First-principles data

Mo3FeRh6 in P21/m was studied in r2SCAN, where its formation enthalpy equals -0.19 eV atom⁻¹.
Within r2SCAN+rVV10, rock-salt praseodymium phosphide is found to have a formation enthalpy of -1.77 eV atom⁻¹.